Computed values

Hf2PdP2 (P63/mmc) | GGA-PBEsol | conventional cell volume 165.7 Å³ | number of atoms in the cell 10
Ga₃AsSb₂ (Imm2) | MACE-MPA-0 (machine-learned potential) | unit cell volume (Z = 2) 332.5 Å³
Pt₄GeSi₃ (R3m) | PET-OMat-S (machine-learned potential) | conventional cell volume (hexagonal axes) 374.9 Å³ | number of formula units Z 3 | volume per atom 15.62 Å³
B₇As₃Bi₄ (R3m) | PET-OMAD-S (machine-learned potential) | unit cell volume (hexagonal axes) 724.8 Å³ | number of formula units Z 3 | volume per atom 17.26 Å³
Ga₆HfSc (P4/mmm) | PET-OMat-S (machine-learned potential) | cell volume V 139.7 Å³ | number of atoms in the cell 8
LaBaNO (R3m) | GGA-PBEsol | cell volume V (hexagonal axes, 12 atoms) 232.3 Å³
In₂MgGeN₄ (I4̄2m) | LDA | unit cell volume 213.2 Å³ | number of formula units Z 2
Al₃RuTi₂ (I4̄m2) | GGA-PBEsol | unit cell volume (24 atoms) 367.0 Å³ | volume per atom 15.29 Å³
orthorhombic barium dibromide | PBE+D3 | unit cell volume 403.6 Å³ | number of formula units Z 4 | volume per atom 33.63 Å³
disodium disulfide (Pm3̄m) | PET-OMat-S (machine-learned potential) | volume of the conventional unit cell 39.37 Å³ | number of atoms in the cell 2 | volume per atom 19.69 Å³
Zn2HgO3 (R-3m) | r2SCAN+D3(BJ)-ATM | unit cell volume (hexagonal axes, Z = 3) 214.7 Å³
Hg2CdTeSe2 (Cmc21) | r2SCAN+rVV10 | unit-cell volume 736.8 Å³ | number of formula units Z 4
Mn₄NiCo₃ (Im3̄m) | r²SCAN | unit cell volume (Z = 2) 187.8 Å³
PbSnGe₃Si (Cm) | SevenNet-l3i5 (machine-learned potential) | cell volume 334.8 Å³ | number of atoms in the cell 12
lithium chloride (F4̄3m) | r2SCAN+D4 | unit cell volume 161.3 Å³ | number of formula units Z 4
thallium lead triiodide (Cmcm) | GGA-PBEsol | unit cell volume 793.2 Å³ | number of atoms in the cell 20 | volume per atom 39.66 Å³
Ag₂₃Eu₆P (Fm3̄m) | PBE+U | unit cell volume 2639 Å³ | number of formula units Z 4
Ni₂PdCo (P6̄m2) | SevenNet-0 (machine-learned potential) | cell volume (4 atoms) 48.67 Å³ | volume per atom 12.17 Å³
Sn₃Co₂La₉ (P3̄m1) | r²SCAN | conventional cell volume 426.9 Å³ | number of formula units Z 1
TaZrGe₂ (Immm) | PET-OMat-S (machine-learned potential) | conventional cell volume 145.4 Å³ | number of formula units Z 2 | volume per atom 18.18 Å³
Nb₄MgLi₂O₈ (P2/m) | r²SCAN | unit-cell volume (Z = 1) 155.9 Å³
Al₂Ga₃As₅ (Imm2) | r²SCAN | unit cell volume 456.0 Å³ | number of atoms in the cell 20
Sc4BiTe3 (Pmmm) | MACE-MPA-0 (machine-learned potential) | cell volume 208.6 Å³ | number of atoms in the cell 8 | volume per atom 26.08 Å³
VSiO₃ (C2/c) | r2SCAN+U | conventional cell volume 421.2 Å³ | number of formula units Z 8
Mn₅WSc₂B₂ (P4/mbm) | r²SCAN | unit-cell volume (20 atoms) 257.0 Å³
NbYGe (I4/mmm) | PET-MAD-S 1.6 (machine-learned potential) | unit cell volume 256.8 Å³ | number of atoms in the cell 12
Li₂HOI (Pnma) | PET-MAD-S 1.6+D3(BJ) (machine-learned potential) (remark: doubtful: it relaxed to a cell whose proportions differ from the given one's by over 8%) | unit-cell volume (Z = 4) 365.2 Å³
rhombohedral AlBiO₃ (R3c) | SevenNet-l3i5 (machine-learned potential) | unit-cell volume (hexagonal axes, 30 atoms) 340.4 Å³
KCsH₂F₄ (I422) | SCAN | conventional cell volume 255.1 Å³ | number of formula units Z 2
Pd₅Cu (R32) | GGA-PBEsol | cell volume (hexagonal axes, 18 atoms) 254.6 Å³ | volume per atom 14.15 Å³
tin difluoride (C2/m) | r2SCAN+rVV10 | unit cell volume (Z = 6) 272.0 Å³ | volume per atom 15.11 Å³
Zn₄S₂SeTe (P3m1) | r²SCAN | unit-cell volume (8 atoms) 180.1 Å³